hexagonal BaAu6Sb4 in P-6 by r²SCAN -> ρλ figure of merit along the worst transport axis 33.0 ×10⁻¹⁶ Ω m²
La2MgO4 in I4/mmm by r²SCAN -> highest polar LO phonon frequency 743 cm^-1